First-principles data

Crystal & Symmetry & Method & Remark & Result \\
\hline
Bi2 Ge1 Te4 & No. 119 & GGA-PBE & - & cell volume (14 atoms) 478.7 Å³ \\
Al1 Mo2 N4 Ti1 & No. 156 & PET-OMAD-S (machine-learned potential) & - & unit-cell volume 91.69 Å³; number of atoms in the cell 8 \\
C1 Cr2 In1 & No. 194 & GGA-PBEsol & - & cell volume V 98.07 Å³; number of atoms in the cell 8 \\
Y2ScGa6 & P6/mmm & GGA-PBEsol & - & volume of the conventional unit cell (Z = 1) 171.6 Å³; volume per atom 19.07 Å³ \\
Mo1 O9 W2 & No. 164 & PET-OMAD-S (machine-learned potential) & - & conventional cell volume 164.8 Å³; number of atoms in the cell 12; volume per atom 13.73 Å³ \\
Au1 La2 Li1 O2 S2 & No. 115 & r²SCAN & - & unit cell volume (Z = 1) 144.6 Å³ \\
Ca2NiSn8 & P4/mmm & r²SCAN & - & conventional cell volume 273.4 Å³; number of formula units Z 1 \\
corundum-type iridium sesquioxide & - & DFT-LDA & - & cell volume V (hexagonal axes) 321.4 Å³; number of formula units Z 6 \\
Ag1 Au3 Cs6 I2 & No. 107 & r²SCAN & - & cell volume V (24 atoms) 1038 Å³; volume per atom 43.27 Å³ \\
Rb2SnCl6 (rubidium hexachlorostannate) & No. 164 & r2SCAN+rVV10 & - & cell volume (9 atoms) 250.1 Å³ \\
Fe3Pt2Mn3 & P-4m2 & GGA-PBE & not the ground state & cell volume (8 atoms) 109.4 Å³ \\
Ca2NCl & P63/mmc & r²SCAN & - & conventional cell volume (Z = 2) 152.6 Å³ \\
Cd1 Te3 Zn2 & No. 157 & GGA-PBEsol & - & volume of the unit cell 358.6 Å³; number of atoms in the cell 12 \\
Ir1 S5 Y6 & No. 12 & r²SCAN & - & cell volume V (Z = 2) 528.7 Å³ \\
α-tantalum metal & - & GGA-PBEsol & - & unit cell volume (2 atoms) 35.32 Å³ \\
Cd2HfZn3 & P4/mmm & HSE & - & conventional cell volume 109.5 Å³; number of atoms in the cell 6; volume per atom 18.26 Å³ \\
NbPt6Ni2 & C2/m & GGA-PBEsol & - & conventional cell volume (18 atoms) 256.5 Å³ \\
Hf1 Ru3 Sc2 Si3 & No. 38 & LAK & - & volume of the unit cell 284.9 Å³; number of atoms in the cell 18; volume per atom 15.83 Å³ \\
Br3 Cd1 Hg1 & No. 12 & r2SCAN+rVV10 & - & cell volume V 583.4 Å³; number of atoms in the cell 20 \\
F6 Lu1 Rb2 Tl1 & No. 4 & HSE & - & unit cell volume (20 atoms) 420.6 Å³ \\
Ni4 Pd1 Ta1 Te2 & No. 139 & r²SCAN & - & volume of the unit cell 284.0 Å³; number of atoms in the cell 16 \\
Mo1 Se1 Te1 & No. 160 & MACE-MPA-0+D3(BJ) (machine-learned potential) & - & unit cell volume (hexagonal axes) 199.0 Å³; number of atoms in the cell 9; volume per atom 22.11 Å³ \\
Ag1 Al6 & No. 148 & r²SCAN & - & conventional cell volume (hexagonal axes) 341.0 Å³; number of atoms in the cell 21 \\
BiBr3 (bismuth tribromide) & No. 12 & r2SCAN+rVV10 & - & cell volume (16 atoms) 564.4 Å³; volume per atom 35.28 Å³ \\
MnO2 & P42nm & GGA-PBE & - & cell volume (6 atoms) 56.33 Å³; volume per atom 9.389 Å³ \\
Al2 As3 In4 P3 & No. 8 & PET-OMat-S (machine-learned potential) & - & unit cell volume 621.2 Å³; number of atoms in the cell 24 \\
Cu1 F2 O2 Pb2 & No. 139 & GGA-PBEsol & - & unit cell volume 201.3 Å³; number of atoms in the cell 14 \\
Cd2 O1 S1 & No. 122 & MACE-MPA-0+D3(BJ) (machine-learned potential) & - & conventional cell volume 325.8 Å³; number of atoms in the cell 16 \\
SiH2Br2 & C2/c & r2SCAN+D3(BJ)-ATM & - & volume of the unit cell (40 atoms) 901.1 Å³ \\
Al1 Cu1 & No. 123 & GGA-PBEsol & - & cell volume (Z = 1) 26.12 Å³ \\
Cl1 I2 Zr1 & No. 25 & r2SCAN+rVV10 & - & volume of the conventional unit cell 566.7 Å³; number of atoms in the cell 16 \\
Nb1 Te5 & No. 63 & rVV10 & - & unit cell volume (24 atoms) 782.6 Å³ \\